DFT results

formula  space group  method  result
C22H30N12NiO8  P-1  r²SCAN+rVV10  nearest-neighbour O–H distance 0.97 angstrom; nearest-neighbour C–H distance 1.08 angstrom; nearest-neighbour C–O distance 1.23 angstrom; distance between nearest nitrogen atoms 1.31 angstrom; nearest-neighbour C–N distance 1.33 angstrom; nearest-neighbour Ni–N distance 2.04 angstrom
Y2Ce3LaN6  No. 12  r²SCAN  nearest-neighbour Ce–N distance 2.44 angstrom; nearest-neighbour Y–N distance 2.49 angstrom; nearest-neighbour La–N distance 2.60 angstrom
RuPt2Sn4  R-3m  r²SCAN  nearest-neighbour Pt–Sn distance 2.66 angstrom; nearest-neighbour Ru–Sn distance 2.73 angstrom
Zn2Ba2P3  No. 12  r²SCAN+rVV10  distance between nearest phosphorus atoms 2.25 angstrom; nearest-neighbour Zn–P distance 2.42 angstrom; nearest-neighbour Ba–P distance 3.12 angstrom